C10H4N2S2 (P-1) was studied in r2SCAN+rVV10, where its electrons per atom (filled shells, C 2p) equals 2.7, its band centre from the valence band top (filled shells, C 2p) equals -5.40 eV, its electrons per atom (filled shells, H 1s) equals 0.7, its band centre from the valence band top (filled shells, H 1s) equals -6.79 eV, its electrons per atom (filled shells, N 2p) equals 3.5 and its band centre from the valence band top (filled shells, N 2p) equals -3.87 eV. Within r2SCAN+rVV10, BaCuSnSb (Cmcm, #63) is found to have an electrons per atom (filled shells, Sn 5p) of 3.2, a band centre from the Fermi level (filled shells, Sn 5p) of -2.56 eV, an electrons per atom (filled shells, Sb 5s) of 1.7, a band centre from the Fermi level (filled shells, Sb 5s) of -9.51 eV, an electrons per atom (filled shells, Sb 5p) of 4.0 and a band centre from the Fermi level (filled shells, Sb 5p) of -2.87 eV.